First-principles data

| Crystal | Symmetry | Theory | Remark | Total magnetic moment [μB per formula unit] |
|---|---|---|---|---|
| tetragonal Sb$_{2}$CrO$_{2}$S$_{3}$ | I4/mmm | HSE06 | another spin order may be lower | 2.28 |
| monoclinic Ir$_{2}$Mg$_{3}$Ac$_{4}$ | P2/m | r²SCAN+rVV10 | - | 0.00 |
| orthorhombic Zr$_{4}$BN$_{2}$ | Cmcm | r²SCAN+rVV10 | - | 0.00 |
| orthorhombic Mn$_{7}$RbGe$_{2}$ | Cmcm | r2SCAN | - | 3.54 |